DFT results

Within PBE+U, monoclinic chromous sulfide (CrS) in C2/c, #15 is found to have a unit-cell volume of 146.5 Å³ and a number of formula units Z of 4.